Computed values

Calculations on Al_i in ordered Ga0.5Al0.5N in I-42d, tetragonal with HSE06 yield a (3+/2+) level relative to the valence band maximum of 3.43 eV, a (3+/2+) level's depth below the conduction band minimum of 0.80 eV, a (2+/0) level relative to the valence band maximum of 3.58 eV, a (2+/0) level's depth below the conduction band minimum of 0.65 eV, a (0/1−) level relative to the valence band maximum of 4.13 eV and a (0/1−) level's depth below the conduction band minimum of 0.10 eV.

With r2SCAN with HSE06 band edges, we obtain for Mg_Cu in wittichenite (BiCu3S3) (site 4a: 0.06 0.17 0.6) a (1+/1−) level relative to the valence band maximum of 1.49 eV and a (1+/1−) level's depth below the conduction band minimum of 0.22 eV.

Calculations on V_Al in ordered In0.25Al0.75Sb in P-43m, cubic with HSE06 yield a (3+/1+) level relative to the valence band maximum of 0.12 eV, a (3+/1+) level's depth below the conduction band minimum of 1.39 eV, a (1+/1−) level relative to the valence band maximum of 0.44 eV, a (1+/1−) level's depth below the conduction band minimum of 1.06 eV, a (1−/2−) level relative to the valence band maximum of 0.73 eV and a (1−/2−) level's depth below the conduction band minimum of 0.77 eV.

Calculations on interstitial As in SrAs2O6 in P-31m with r2SCAN with HSE06 band edges yield a (5+/3+) level relative to the valence band maximum of 1.60 eV, a (5+/3+) level's depth below the conduction band minimum of 3.99 eV, a (3+/1+) level relative to the valence band maximum of 2.70 eV, a (3+/1+) level's depth below the conduction band minimum of 2.89 eV, a (1+/0) level relative to the valence band maximum of 3.97 eV and a (1+/0) level's depth below the conduction band minimum of 1.62 eV.

With DD-RSH-CAM, we obtain for Te on Sb's site in SrAl2Sb2O7 in R32 a (2−/3−) level relative to the valence band maximum of 5.15 eV and a (2−/3−) level's depth below the conduction band minimum of 0.53 eV.

With r2SCAN+rVV10 with HSE06 band edges, we obtain for F_Se in Al4Se7Sn in Pc, monoclinic (site 2a: 0.37 0.42 0.69) (remark: further charges may be stable) a (1+/1−) level relative to the valence band maximum of 2.28 eV and a (1+/1−) level's depth below the conduction band minimum of 0.93 eV.

With r2SCAN with HSE06 band edges, we obtain for N on O's site in SrGa2O4 in P21/c (site 4e at 0.45 0.14 0.47) a (3+/2+) level relative to the valence band maximum of 0.44 eV, a (3+/2+) level's depth below the conduction band minimum of 4.09 eV, a (2+/1+) level relative to the valence band maximum of 1.34 eV, a (2+/1+) level's depth below the conduction band minimum of 3.19 eV, a (1+/0) level relative to the valence band maximum of 1.96 eV and a (1+/0) level's depth below the conduction band minimum of 2.57 eV.

Calculations on Pt vacancy in Na4Pt3TiO8 in C2/m (site 4e at 0.25 0.25 0) with r2SCAN with HSE06 band edges (remark: further charges may be stable) yield a (1−/2−) level relative to the valence band maximum of 1.11 eV and a (1−/2−) level's depth below the conduction band minimum of 1.05 eV.

Calculations on W_Nb in CuNb13O33 in C2/m, monoclinic (crystallographic site 4i, (x, y, z) = (0.07, 0, 0.73)) with DD-RSH-CAM (remark: By its imaginary polar vibration the perfect crystal would distort at 0 K, and these numbers are for the undistorted form) yield a (1+/0) level relative to the valence band maximum of 3.02 eV and a (1+/0) level's depth below the conduction band minimum of 0.00 eV.

With DD-RSH-CAM, we obtain for W on Ta's site in Ca2Ta2O7 in C2/m a (1+/0) level relative to the valence band maximum of 5.13 eV, a (1+/0) level's depth below the conduction band minimum of 3.25 eV, a (0/1−) level relative to the valence band maximum of 7.01 eV, a (0/1−) level's depth below the conduction band minimum of 1.37 eV, a (1−/2−) level relative to the valence band maximum of 7.02 eV and a (1−/2−) level's depth below the conduction band minimum of 1.36 eV.

Calculations on V_Mg in antifluorite magnesium stannide in Fm-3m, cubic with r2SCAN with HSE06 band edges yield a (0/1−) level relative to the valence band maximum of 0.01 eV, a (0/1−) level's depth below the conduction band minimum of 0.18 eV, a (1−/2−) level relative to the valence band maximum of 0.06 eV and a (1−/2−) level's depth below the conduction band minimum of 0.14 eV.

With r²SCAN, we obtain for Al_C-Sn_C in carbon (C) in Fd-3m, cubic a (1+/0) level relative to the valence band maximum of 2.69 eV and a (0/1−) level relative to the valence band maximum of 3.11 eV.

With HSE06, we obtain for Pt on Ti's site in rutile TiO2 in P42/mnm a (2+/1+) level relative to the valence band maximum of 0.39 eV, a (2+/1+) level's depth below the conduction band minimum of 3.01 eV, a (1+/0) level relative to the valence band maximum of 0.61 eV, a (1+/0) level's depth below the conduction band minimum of 2.80 eV, a (0/1−) level relative to the valence band maximum of 2.89 eV and a (0/1−) level's depth below the conduction band minimum of 0.51 eV.

Calculations on H_i in ordered ZnTe0.5Se0.5 in P3m1, trigonal with r2SCAN+rVV10 with HSE06 band edges yield a (1+/1−) level relative to the valence band maximum of 0.74 eV and a (1+/1−) level's depth below the conduction band minimum of 0.76 eV.

With HSE06, we obtain for N on S's site in BiInS3 in Pnma (site 4c at 0.31 0.25 0.71) (remark: further charges may be stable) a (3+/1−) level relative to the valence band maximum of 1.11 eV and a (3+/1−) level's depth below the conduction band minimum of 1.06 eV.

With HSE06, we obtain for N_Al in Al2GaN3 in Cm, monoclinic (site 2a: 0.67 0 0.33) (remark: further charges may be stable) a (1−/2−) level relative to the valence band maximum of 3.86 eV and a (1−/2−) level's depth below the conduction band minimum of 0.82 eV.

Calculations on Sn_In in F5GaIn2 in C2/c, monoclinic with r2SCAN+rVV10 with HSE06 band edges (remark: further charges may be stable) yield a (1+/0) level relative to the valence band maximum of 2.01 eV and a (1+/0) level's depth below the conduction band minimum of 0.90 eV.

Calculations on N on O's site next to P on Si's site in ZrSiO4 in I41/amd with r²SCAN (remark: N_O–P_Si(+6) may not be converged; N_O–P_Si(+5) may not be converged; the host may rearrange around N_O–P_Si(+5)) yield a (6+/5+) level relative to the valence band maximum of -0.46 eV.

With HSE06, we obtain for B_S in B2S4Sr in P21/c, monoclinic (reduced coordinates (0.47, 0.2, 0.06), position 4e) (remark: further charges may be stable) a (3+/2+) level relative to the valence band maximum of 0.22 eV, a (3+/2+) level's depth below the conduction band minimum of 3.60 eV, a (2+/1+) level relative to the valence band maximum of 0.29 eV, a (2+/1+) level's depth below the conduction band minimum of 3.54 eV, a (1+/1−) level relative to the valence band maximum of 2.29 eV and a (1+/1−) level's depth below the conduction band minimum of 1.53 eV.

Calculations on Sn vacancy in Pt2SnS6 in C2/m with r2SCAN+rVV10 with HSE06 band edges (remark: further charges may be stable) yield a (1+/0) level relative to the valence band maximum of 0.36 eV, a (1+/0) level's depth below the conduction band minimum of 1.56 eV, a (0/2−) level relative to the valence band maximum of 1.38 eV and a (0/2−) level's depth below the conduction band minimum of 0.55 eV.

Calculations on Al_Cu in ordered CuAlTe0.5S1.5 in C2, monoclinic with r2SCAN with HSE06 band edges (remark: further charges may be stable) yield a (2+/0) level relative to the valence band maximum of 1.46 eV and a (2+/0) level's depth below the conduction band minimum of 0.92 eV.

Calculations on V_Cr in chromium trioxide (CrO3) in Ama2, orthorhombic with r2SCAN+rVV10 with HSE06 band edges yield a (1+/0) level relative to the valence band maximum of 1.18 eV, a (1+/0) level's depth below the conduction band minimum of 2.23 eV, a (0/1−) level relative to the valence band maximum of 2.25 eV, a (0/1−) level's depth below the conduction band minimum of 1.16 eV, a (1−/2−) level relative to the valence band maximum of 2.77 eV and a (1−/2−) level's depth below the conduction band minimum of 0.64 eV.

Calculations on Cr on Si's site in BaSi2O5 in C2/c (site 8f at 0.07 0.11 0.77) with r2SCAN with HSE06 band edges yield a (2+/1+) level relative to the valence band maximum of 0.78 eV, a (2+/1+) level's depth below the conduction band minimum of 5.79 eV, a (1+/0) level relative to the valence band maximum of 2.09 eV, a (1+/0) level's depth below the conduction band minimum of 4.48 eV, a (0/1−) level relative to the valence band maximum of 4.38 eV and a (0/1−) level's depth below the conduction band minimum of 2.20 eV.

With r²SCAN, we obtain for C on O's site next to Zr on Ga's site in beta-Ga2O3 in C2/m (remark: C_O–Zr_Ga(+4) has rearranged away from the named sites; C_O–Zr_Ga(+4) may not be converged) a (4+/1+) level relative to the valence band maximum of 1.11 eV.

Calculations on Ti on Hf's site next to Zr on Hf's site in HfO2 in Pca21 with HSE06 yield a (1−/2−) level relative to the valence band maximum of 5.18 eV and a (1−/2−) level's depth below the conduction band minimum of 0.90 eV.

Calculations on Cu vacancy in CuAlTe2 in I-42d with HSE06 yield a (0/1−) level relative to the valence band maximum of 0.06 eV and a (0/1−) level's depth below the conduction band minimum of 2.21 eV.

With r2SCAN with HSE06 band edges, we obtain for N on O's site in Sr6ZrO8 in Fm-3m (site 24e at 0.21 0 0) (remark: further charges may be stable) a (3+/1+) level relative to the valence band maximum of 1.16 eV, a (3+/1+) level's depth below the conduction band minimum of 4.14 eV, a (1+/0) level relative to the valence band maximum of 1.51 eV, a (1+/0) level's depth below the conduction band minimum of 3.79 eV, a (0/1−) level relative to the valence band maximum of 2.43 eV and a (0/1−) level's depth below the conduction band minimum of 2.87 eV.

Calculations on P_Si in Cu2S2Se2SiZn in C2, monoclinic with HSE06 yield a (1+/0) level relative to the valence band maximum of 1.35 eV, a (1+/0) level's depth below the conduction band minimum of 0.71 eV, a (0/1−) level relative to the valence band maximum of 1.53 eV and a (0/1−) level's depth below the conduction band minimum of 0.52 eV.

Calculations on V_O in Ba2CaO6Pd3 in Fmmm, orthorhombic (Wyckoff site 32p, x = 0.19, y = 0.12, z = 0.4) with HSE06 yield a (1+/0) level relative to the valence band maximum of 0.42 eV, a (1+/0) level's depth below the conduction band minimum of 2.64 eV, a (0/1−) level relative to the valence band maximum of 2.01 eV and a (0/1−) level's depth below the conduction band minimum of 1.05 eV.

Calculations on Ga_Cu in BeCuGaSe3 in Cm, monoclinic with HSE06 (remark: further charges may be stable) yield a (2+/1+) level relative to the valence band maximum of 1.04 eV, a (2+/1+) level's depth below the conduction band minimum of 0.76 eV, a (1+/0) level relative to the valence band maximum of 1.05 eV and a (1+/0) level's depth below the conduction band minimum of 0.74 eV.

Calculations on H_i in uranyl chloride (UO2Cl2) in Pnma, orthorhombic with HSE06 yield a (1+/0) level relative to the valence band maximum of 1.44 eV and a (1+/0) level's depth below the conduction band minimum of 1.99 eV.

Calculations on F on O's site in MgCd2ZnO4 in Imma (site 8h at 0 0.02 0.26) with HSE06 (remark: further charges may be stable) yield a (1+/0) level relative to the valence band maximum of 1.92 eV and a (1+/0) level's depth below the conduction band minimum of 0.00 eV.